DFT results

Compound & Symmetry & Method & CIE L* & Color coordinate a* & Yellowness (b*) & Chroma in the CIE L*a*b* colour space \\
\hline
MgTi₂Ir₂ & #127 & r2SCAN meta-GGA & 77 & -2 & 3 & 4 \\
Y₄TiRh₅ & #123 & r2SCAN meta-GGA & 71 & 4 & 3 & 5 \\
Li₃PrSb₂ & #164 & r2SCAN meta-GGA & 69 & 4 & -1 & 4 \\
AgZn14Ga & Amm2 & r2SCAN meta-GGA & 92 & -1 & -2 & 2 \\
TaNbZn & #67 & r2SCAN meta-GGA & 81 & 1 & 6 & 6 \\
ScPt2Cu & Pmmm & r2SCAN meta-GGA & 79 & 1 & 6 & 6 \\
Y₂AuO₄ & #139 & r2SCAN meta-GGA & 44 & 50 & 13 & 52 \\
ScZr₂ & #12 & r2SCAN meta-GGA & 82 & 0.00 & 1 & 2 \\
RhPtAl₂ & #123 & r2SCAN meta-GGA & 74 & 6 & 9 & 11 \\
CaPtAl9 & P63/mmc & r2SCAN meta-GGA & 86 & 0.00 & -2 & 2 \\
Zr₄Pt & #87 & r2SCAN meta-GGA & 81 & 2 & 2 & 3 \\
CaCuSi & #109 & r2SCAN meta-GGA & 82 & -4 & 10 & 11 \\